Simulation summary

[r²SCAN + SOC] K₂LiScBr₆ in No. 225: conduction spin splitting coefficient α = 0.00 eV Å